Simulation summary

C12H14CuN4O5 (C2) by r2SCAN+rVV10 => E(VB) − E(VB−1) in the spin channel of the valence-band maximum 0.00 eV
BaRh2B2N (I4/mmm) by r²SCAN => 400–700 nm absorption cross section per volume of a sphere in water in the small-particle limit 16 μm²/μm³, 700–1350 nm absorption cross section per volume of a sphere in water in the small-particle limit 8.8 μm²/μm³
RbMo3Se3 (P63/m) by HSE06 + SOC => intrinsic conductivity per unit relaxation time (σ/τ) at T = 300 K 60 ×10¹⁸ per Ω m s, intrinsic conductivity per unit relaxation time (σ/τ) at T = 600 K 72 ×10¹⁸ per Ω m s, intrinsic conductivity per unit relaxation time (σ/τ) at T = 900 K 73 ×10¹⁸ per Ω m s
Pd3Pt2Ni3 (R3m), at 4 gigapascals by r²SCAN => near-Fermi-level density of states (DOS, window half-width ≈ 0.2 eV) 0.604 states/eV per atom, electron spin polarization in an energy window around EF -32.54 %, highest spin magnetic moment among all atomic sites 1.063 Bohr magnetons
triclinic nickel metavanadate by PBEsol+U => optical dielectric constant 5.74, lattice contribution to the static dielectric constant 9.97, RI 2.40, linear birefringence 0.179, reflectance in the transparent region below the gap 0.169, optical polarizability 14.3 Å³ per formula unit
CuAuAgIn (F-43m) by MACE-MPA-0 (machine-learned potential) (remark: without LO-TO splitting) => highest optical phonon frequency at Γ 148 cm^-1
B2 ZrZn, n-type carriers by r2SCAN + SOC (remark: The undoped crystal's own electrons and holes change the coefficient by 10 μV/K or more up to 10²⁰ per cm³ at 300 K, up to 10²¹ at 600 K and up to 10²¹ at 900 K, and the second set's often at heavier doping and lower temperature too. Those values, of which some even have their sign reversed, hang on the overlap, and on giving electrons and holes the same relaxation time. HSE06 gives these bands no gap) => largest ratio of power factor to scattering time at 300 K 15 ×10¹⁰ W/(m K² s), largest ratio of power factor to scattering time at 600 K 26 ×10¹⁰ W/(m K² s), largest ratio of power factor to scattering time at 900 K 21 ×10¹⁰ W/(m K² s)
monoclinic hafnium dioxide (P2_1/c), Nb-Mg pair (Nb(Hf)–Mg(Hf)) by HSE06 (remark: the host may rearrange around Mg_Hf–Nb_Hf(+1); shallow levels aren't counted) => maximum stable charge 1 e